Computed values

crystal; space group; case; method; result
CsLiY2S4; Cmcm; -; r2SCAN+rVV10 shifted to the HSE06 gap; "optical absorption edge at 1 μm⁻¹ (direct transitions only) 3.31 eV; calculated offset of the absorption onset above the band gap 0.43 eV; optical absorption edge at 10 μm⁻¹ (direct transitions only) 3.90 eV; direct absorption coefficient at 589 nm 0.00 per μm; theoretical maximum power conversion efficiency of a 0.5 μm thick solar cell from direct absorption 2.1 %"
C12H12N2Se2; P-1; at 3 GPa; r2SCAN+rVV10; V/N 9 Å3/atom
SrPd₂Au₄; I4/mmm, #139; (1 0 0) facet, 10.4 Å film; r²SCAN; N(E) within ~0.2 eV of E_F 0.356 states/eV per atom
Mn₂GaCr₃S₈; R3̄m, #166; at 600 K; r²SCAN; "κ_lat (a axis) 5.3 W/m-K; b-direction phonon thermal conductivity k_ph 5.3 W/m-K; lattice thermal conductivity κ_l in the c direction 4.9 W/m-K"